Computed values

Crystal & Space group & Functional & Calculated band-gap energy [eV] \\
\hline
SrCuF₆ & P1̄ & HSE06 & 1.86 \\
Sc₆InBAl₄N₁₂ & Cm & GW (G0W0@r2SCAN) & 3.02 \\
Pb₂CdO₂IBr & Cm & HSE06 & 2.98 \\
Eu₂Bi₃ & Immm & HSE06 & 0.00 \\